GeSi₅C₅Sn in Cm
functional: PET-OMat-S (machine-learned potential)
conventional cell volume (Z = 2): 308.1 Å³
volume per atom: 12.84 Å³

Sn₂Sb in I4/mmm
functional: r²SCAN+rVV10
unit cell volume: 162.5 Å³
number of formula units Z: 2
volume per atom: 27.08 Å³

KNaSnPbBr6 in R3
functional: DFT-PBEsol
unit cell volume (hexagonal axes, 30 atoms): 1042 Å³

BaSe₂O in P-42₁m
functional: DFT-HSE06
cell volume (8 atoms): 211.5 Å³
volume per atom: 26.44 Å³

Rb2Mn3Se4 in Ibam
functional: DFT-r2SCAN
cell volume: 1004 Å³
number of atoms in the cell: 36
volume per atom: 27.89 Å³

HfTiN in Pmn2₁
functional: PET-OMat-S (machine-learned potential)
volume of the conventional unit cell: 84.07 Å³
number of atoms in the cell: 6

Mn₂FeOF₅ in P-42₁m
functional: r²SCAN+U
unit cell volume (Z = 4): 443.2 Å³
volume per atom: 12.31 Å³

AlGa₂PAs₂ in P1
functional: PET-MAD-S 1.6 (machine-learned potential)
unit cell volume (18 atoms): 395.9 Å³

FeNiSbI in P3m1
functional: DFT-PBEsol
unit-cell volume: 71.00 Å³
number of formula units Z: 1

La3FeSb in P4mm
functional: DFT-PBEsol
volume of the unit cell (Z = 1): 136.9 Å³

CsFeScF₆ in C2
functional: r²SCAN+U
cell volume: 344.5 Å³
number of formula units Z: 2
volume per atom: 19.14 Å³

Ru₅Ir in Amm2
functional: DFT-PBEsol
volume of the unit cell (Z = 2): 161.2 Å³